| Compound | Symmetry | System | Method | Remark | Result | measured |
|---|---|---|---|---|---|---|
| potassium aluminum molybdate | No. 164 | conduction-band electrons | HSE06+SOC | The electrons are so heavy that they may hop rather than move in bands, which the calculation assumes | thermopower at room temperature for a doping level of 1e+18 cm⁻³ -806 uV/K; thermopower at room temperature for a doping level of 1e+19 cm⁻³ -607 uV/K; thermopower at room temperature for a doping level of 1e+20 cm⁻³ -409 uV/K; thermopower at room temperature for a doping level of 1e+21 cm⁻³ -211 uV/K | - |
| PbLa₂F₈ | No. 12 | - | r²SCAN | - | heat of formation -3.95 eV atom⁻¹ | - |
| CaLaH3F2 | P-4m2 | - | HSE06 | with a line 76% as strong at 1047 cm⁻¹ | HSE06 Raman shift of the most intense line above 50 cm⁻¹ 84 cm-1 | - |
| In₂O₃-SiO₂ glass (38.7 mol% SiO₂, balance In₂O₃) | - | - | r2SCAN+rVV10 | a learned potential made the glass | material density 5.857 g/cc; elastic modulus (E) 97.364 GPa; mean coordination of the cations 5.265; bond length (mean) 2.059 Å; formation energy -2.096 eV atom⁻¹ | - |
| TiVMnCo | P4mm | - | r²SCAN | - | interband ε2 at 0.5 eV 37; interband ε2 at 0.75 eV 26; interband ε2 at 1 eV 20; interband ε2 at 1.25 eV 20; interband ε2 at 1.5 eV 27; interband ε2 at 2 eV 38 | - |
| beryllium telluride | No. 136 | - | PBEsol | - | bulk elastic modulus 55 GPa | BeTe (F-43m): bulk modulus 66.8 GPa |
| Ba5Au2Sb | I4/mcm | - | r²SCAN | metallic, and in good metals electrons carry most of the heat | Pugh's ductility index (B/G) 2.78; speed of sound (longitudinal) 2.39 km/s; transverse speed of sound 1.18 km/s; average sound velocity 1.32 km/s; TD 116 K; minimum phonon thermal conductivity 0.23 W/m-K | - |
| YScTeO₆ | No. 163 | - | HSE06 | - | computed electronic band gap 5.35 eV | - |